Calculated properties

Within r²SCAN+U, CuFeAlO<sub>4</sub> (space group P4<sub>1</sub>22, tetragonal) is found to have a mean phonon frequency (Cu) of 158 cm-1, a mean phonon frequency (Fe) of 250 cm-1, a mean phonon frequency (Al) of 406 cm-1 and a mean phonon frequency (O) of 460 cm-1.
Sc<sub>2</sub>TiAl<sub>3</sub> (space group Imma, orthorhombic) was studied in r²SCAN, where its volume equals 18 Å³ per atom.
Within HSE06, Fe<sub>2</sub>PtPd (space group P4/mmm, tetragonal) (+2.4% biaxial strain in the (001) plane) is found to have a lowest optical phonon at the zone centre (negative if imaginary) of 118.7 cm⁻¹.
The (210) surface of Pb15BiTe16 (space group Im-3m) was studied in r²SCAN, where its surface energy equals 0.3 J/m².
A N vacancy defect in Ga<sub>3</sub>AlN<sub>4</sub> (space group P-43m, cubic) was studied in DD-RSH-CAM, where its transition level above valence band (0/-1) equals 4.09 eV and its transition level below conduction band (0/-1) equals 0.05 eV.
InAl3Ga2N6 (space group Cm) was studied in r²SCAN+D3(BJ), where its energy of formation equals -1.1 eV per atom.
Within r²SCAN, BiTe (space group C2/m, monoclinic) is found to have a net moment of 0.0 μB per atom.
Within r²SCAN, Y<sub>3</sub>Al<sub>3</sub>Ge<sub>2</sub> (space group Cmcm, orthorhombic) is found to have an energy of formation of -0.6 eV per atom.